Computed values

KCdBi [P4/nmm, tetragonal] | DFT (LDA) | unit cell volume (Z = 2) 187.1 Å³ | volume per atom 31.18 Å³
chalcopyrite LiInSe$_{2}$ [I-42d, tetragonal] | DFT-PBE | unit cell volume 432.8 Å³ | number of formula units Z 4 | volume per atom 27.05 Å³
GeS$_{2}$ [I-42d, tetragonal] | DFT (LDA) (remark: doubtful: it relaxed to a cell whose proportions differ from the given one's by over 8%) | unit cell volume (12 atoms) 260.4 Å³
CaHgAs [P-62m, hexagonal] | PET-MAD-S 1.6 (machine-learned potential) | unit cell volume 215.6 Å³ | number of atoms in the cell 9 | volume per atom 23.95 Å³
AuPd$_{2}$Al$_{4}$ [Cmmm, orthorhombic] | PET-OMat-S (machine-learned potential) | unit cell volume (Z = 2) 227.8 Å³
GePb$_{5}$C$_{5}$Sn [Cm, monoclinic] | DFT (LDA) | unit cell volume (24 atoms) 442.1 Å³ | volume per atom 18.42 Å³
β-NaFeO2-type MgSiN$_{2}$ | PET-OMat-S (machine-learned potential) | unit cell volume (16 atoms) 173.7 Å³
CuZnGaSe$_{3}$ [Cm, monoclinic] | DFT-r2SCAN | unit cell volume 265.8 Å³ | number of formula units Z 2
Nb$_{2}$RuZn [P4/mmm, tetragonal] | OFR2 | unit cell volume (Z = 1) 62.81 Å³ | volume per atom 15.70 Å³
RuCo$_{3}$Si$_{8}$ [R-3m, rhombohedral] | GFN1-xTB (tight binding) | unit cell volume (hexagonal axes) 518.2 Å³ | number of formula units Z 3
B$_{5}$N$_{4}$As [I-4, tetragonal] | PET-MAD-S 1.6+D3(BJ) (machine-learned potential) | unit cell volume (20 atoms) 144.7 Å³
CrTi$_{2}$O$_{7}$ [P-3, trigonal] | r²SCAN+rVV10 | unit cell volume 237.8 Å³ | number of formula units Z 2 | volume per atom 11.89 Å³